Within r2SCAN meta-GGA, ZrMnGe (space group Pnma) is found to have an electronic DOS at the Fermi energy of 0.26 per eV per atom.
Within r2SCAN meta-GGA, Cr₆US₈ (space group R3̄) is found to have an electronic DOS at the Fermi energy of 0.21 per eV per atom.
V₅Fe₆Ga (space group Immm) was studied in r2SCAN meta-GGA, where its electronic DOS at the Fermi energy equals 0.98 per eV per atom.
Within r2SCAN meta-GGA, BaAu₂Zn₃ (space group C2/m) is found to have an electronic DOS at the Fermi energy of 0.33 per eV per atom.
HfTiV4 (space group F-43m) was studied in r2SCAN meta-GGA, where its electronic DOS at the Fermi energy equals 1.32 per eV per atom.
Within r2SCAN+rVV10, Ag5Sc2Cl12 (space group C2/m) is found to have an electronic DOS at the Fermi energy of 0.086 per eV per atom.
Y₃Pd₂Si₃ (space group Cmcm) was studied in r2SCAN meta-GGA, where its electronic DOS at the Fermi energy equals 0.30 per eV per atom.
Within r2SCAN meta-GGA, Ba₂₁Al₄₀ (space group P31m) is found to have an electronic DOS at the Fermi energy of 0.39 per eV per atom.
Rh₂Pt₉Zn (space group P4/mmm) was studied in r2SCAN meta-GGA, where its electronic DOS at the Fermi energy equals 1.28 per eV per atom.
Ba₂NiSn₃ (space group Fmmm) was studied in r2SCAN meta-GGA, where its electronic DOS at the Fermi energy equals 0.63 per eV per atom.
MgAu₂In (space group Fm3̄m) was studied in r2SCAN meta-GGA, where its electronic DOS at the Fermi energy equals 0.25 per eV per atom.
SrRhCuSb₂ (space group P4/nmm) was studied in r2SCAN meta-GGA, where its electronic DOS at the Fermi energy equals 0.55 per eV per atom.
Ni4Pt5 (space group P1) was studied in r2SCAN meta-GGA, where its electronic DOS at the Fermi energy equals 0.76 per eV per atom.
Within r2SCAN+rVV10, In₃Se (space group Imm2) is found to have an electronic DOS at the Fermi energy of 0.31 per eV per atom.
Nb₁₂Rh₃Ir (space group Pmmm) was studied in r2SCAN meta-GGA, where its electronic DOS at the Fermi energy equals 0.55 per eV per atom.
Within r2SCAN meta-GGA, La₂Cr₂C₃ (space group C2/m) is found to have an electronic DOS at the Fermi energy of 0.42 per eV per atom.